Calculated properties

ScCu4Si in F-43m by r2SCAN meta-GGA -> volume of the unit cell 321.6 Å³, number of atoms in the cell 24
titania (TiO$_{2}$) in P3$_{2}$21, no. 154 by DFT (PBE) -> unit cell volume 180.8 Å³, number of atoms in the cell 9
CdAg$_{2}$Au in Fm$\bar{3}$m, no. 225 by r2SCAN meta-GGA -> conventional cell volume 289.0 Å³, number of atoms in the cell 16
CuHg2AlTe4 in Pmn21 by r2SCAN+rVV10 -> unit cell volume (Z = 2) 489.8 Å³
MnFeO3(OH) in P21 by r2SCAN+U -> cell volume V 121.7 Å³, number of atoms in the cell 14
HfWCN in P3m1 by DFT (PBEsol) -> volume of the unit cell 43.07 Å³, number of atoms in the cell 4
Mg3WO6 in P21/c by r2SCAN meta-GGA -> unit cell volume (20 atoms) 203.8 Å³
Mo$_{3}$VTe$_{4}$S$_{4}$ in Pm, no. 6 by r2SCAN+D3(BJ) -> unit cell volume (Z = 1) 256.1 Å³
GaAlNi in Amm2, no. 38 by r2SCAN meta-GGA -> unit cell volume 178.6 Å³, number of formula units Z 4
Ga$_{2}$Cu$_{2}$Y in I4/mmm, no. 139 by MACE-MPA-0 (machine-learned potential) -> cell volume V (10 atoms) 173.6 Å³, volume per atom 17.36 Å³
SnInPd$_{4}$Ca$_{2}$ in P$\bar{3}$m1, no. 164 by DFT (PBEsol) -> unit-cell volume (Z = 1) 160.4 Å³, volume per atom 20.05 Å³
lutetium niobate (LuNbO$_{4}$) in P2/c, no. 13 by DFT (PBEsol) -> unit cell volume 140.0 Å³, number of atoms in the cell 12